With r2SCAN meta-GGA, we obtain for TcMo4GeB2 in I4/mcm, #140 a logarithmic average phonon frequency ω_log in r2SCAN of 15.6 meV, a London penetration depth λL in the clean limit of 68 nm, a ξ0 (clean limit, r2SCAN) of 12 nm, a relative width of the superconducting gap distribution on the Fermi surface (r2SCAN functional) of 25 % and a λ⟨ω²⟩ (r2SCAN) of 638 meV².